Computed values

## monoclinic thallium promethium erbium telluride (Tl3Pm2ErTe6) in C2/m
r2SCAN+rVV10 results
mean Bader charge (Tl): 0.50 e
mean Bader charge (Pm): 1.74 e
mean Bader charge (Er): 1.78 e
mean Bader charge (Te): -1.13 e

## monoclinic dicopper tin trisulfide, substitutional iron on the tin site
r2SCAN with HSE06 band edges results
remark: further charges may be stable
unpaired electrons (charge -1): 5

## monoclinic NbTe<sub>2</sub> (10-1)/tetragonal AgAlTe<sub>2</sub> (110) interface
r2SCAN+rVV10 results
shortest distance across: 3.56 Å
interface dipole: 0.252 eV

## high-temperature hexagonal barium aluminum oxide, biaxially strained by +2.4% in the (0001) plane, cell otherwise fixed
r²SCAN results
remark: doubtful
hole mass (harmonic mean over directions): 2.804 m_e

## TiPoO<sub>4</sub> in Pnna
r2SCANh results
remark: without LO-TO splitting
highest zone-center phonon frequency: 784 cm-1

## Ba<sub>4</sub>VN<sub>4</sub> in P-1, p-type carriers
HSE06+SOC results
highest power factor over relaxation time (300 K): 9.1 ×10¹⁰ W/(m K² s)
highest power factor over relaxation time (600 K): 16 ×10¹⁰ W/(m K² s)
highest power factor over relaxation time (900 K): 17 ×10¹⁰ W/(m K² s)

## InGa<sub>5</sub>TeSe<sub>5</sub> in Cm, freestanding sheet, 1-layer
r2SCAN+D3(BJ) results
cleavage energy: 0.25 J/m2

## titanium diantimonide in I4/mcm
r2SCAN+rVV10 results
shear modulus: 59 GPa
Young's modulus: 146 GPa

## beta-hafnium molybdate in C2/c, molybdenum-on-hafnium antisite defect
r2SCAN with HSE06 band edges results
remark: further charges may be stable
transition level below conduction band (+2/+1): 1.98 eV
transition level below conduction band (+1/0): 1.39 eV

## C<sub>16</sub>H<sub>12</sub>F<sub>3</sub>NO<sub>3</sub> in P-1
r2SCAN+rVV10 results
volume: 9.6 Å³/atom

## BaPr<sub>2</sub>PtO<sub>5</sub> in P4/mbm
r²SCAN results
mean electron effective mass: 0.72 m_e

## LaPt2CuGa2 in Cmmm
r²SCAN results
states at the Fermi level per eV per atom of its element (La 5d): 0.84
states at the Fermi level per eV per atom of its element (La 4f): 0.086
states at the Fermi level per eV per atom of its element (Pt 5d): 0.26
states at the Fermi level per eV per atom of its element (Cu 3d): 0.20
states at the Fermi level per eV per atom of its element (Ga 4s): 0.062
states at the Fermi level per eV per atom of its element (Ga 4p): 0.37

## Cu3O(BO3)F in P21/c
r²SCAN results
density: 5.15 g/cm³
cohesive energy: 4.75 eV/atom

## Y4PoTe5 in F222, start: r²SCAN
GW (G₀W₀@r2SCAN) results
calculated band gap: 1.52 eV

## Mg<sub>6</sub>HfS<sub>8</sub> in Fm-3m
r²SCAN results
mean Bader charge (Mg): 1.71 e
mean Bader charge (Hf): 2.29 e
mean Bader charge (S): -1.57 e

## Rh3NiGa2 in P-3m1
LDA results
net magnetic moment: 0.00 μB/atom

## InGa<sub>3</sub>Al<sub>2</sub>N<sub>6</sub> in P3m1
M05-2X results
calculated band gap: 5.43 eV

## triclinic Li6CuB4O10 in P-1
r2SCAN+U results
formation energy: -2.41 eV/atom

## La<sub>3</sub>CuAg<sub>2</sub> in P4/mmm
r²SCAN results
reflectance (450 nm): 48 %
reflectance (550 nm): 49 %
reflectance (633 nm): 51 %
reflectance (650 nm): 53 %

## U2CuSb4 in P-4m2
r²SCAN results
states at the Fermi level per eV per atom of its element (U 6d): 0.26
states at the Fermi level per eV per atom of its element (U 5f): 1.10
states at the Fermi level per eV per atom of its element (Cu 3d): 0.10
states at the Fermi level per eV per atom of its element (Sb 5s): 0.016
states at the Fermi level per eV per atom of its element (Sb 5p): 0.24

## Sr<sub>2</sub>Pd<sub>3</sub>In in R-3m
HSE06 results
lowest optical phonon at the zone centre (negative if imaginary): 57.03 cm⁻¹

## RbLaCdTe<sub>3</sub> in Cmcm
HSE06 results
calculated least direct gap: 2.40 eV
calculated band gap with spin-orbit coupling: 2.12 eV
calculated least direct gap with spin-orbit coupling: 2.14 eV

## YPt<sub>4</sub>In in F-43m
r²SCAN results
wavelength (dip in reflectance): 700 nm
reflectance (dip in reflectance): 52 %

## HfPd<sub>2</sub>Zn in P4/mmm
r²SCAN results
nearest neighbours (Pd–Zn): 2.73 Å
nearest neighbours (Hf–Pd): 2.80 Å

## SrPdZn<sub>2</sub>In in Imm2
r²SCAN results
mean Bader basin volume (Sr): 19.6 Å³
mean Bader basin volume (Pd): 25.7 Å³
mean Bader basin volume (Zn): 20.0 Å³
mean Bader basin volume (In): 23.9 Å³

## YRuGa in P-6m2, neutral Y vacancy, 36-atom cell, from the pure elements
rev-vdW-DF2 results
remark: doubtful: it includes the strain energy of another functional's geometry
formation energy: 3.69 eV

## Sr3Al2NpO9 in P-3m1
r²SCAN results
electron density of states mass: 22 m_e
effective density of conduction states at 300 K: 2.5e+21 per cm³
distance to the next conduction band of its spin: 0.00 eV
hole mass: 2.0 m_e
hole density of states mass: 1.9 m_e
effective density of valence states at 300 K: 6.6e+19 per cm³

## Ba2CaPd3Bi4 in P-4m2
r2SCAN+rVV10 results
quadrupole coupling size (Ca): 0.114 MHz
highest NQR line (Ca): 0.024 MHz

## B2 NiAl in Pm-3m
r2SCAN-L results
remark: doubtful: it includes the strain energy of another functional's geometry
formation energy: -0.66 eV/atom
observed: formation enthalpy -120 kJ/mol (B2)

## Ca2GaGeAs in P21/m
r2SCAN+rVV10 results
plasma frequency: 0.35 eV
rms Fermi velocity: 2.50 ×10⁵ m/s
lowest plasma frequency: 0.18 eV
highest plasma frequency: 0.52 eV
resistivity times mean free path along best axis: 601 ×10⁻¹⁶ Ω m²

## Ag<sub>2</sub>Au<sub>6</sub>Si in P-62m
r²SCAN results
volume: 17.4 Å³/atom

## Sc<sub>3</sub>CoIn<sub>3</sub>Ge<sub>2</sub> in P31m, substitutional arsenic on the germanium site, sublattice concentration 1/6
PET-OMAD-S (machine-learned potential) results
substitution energy: -0.28 eV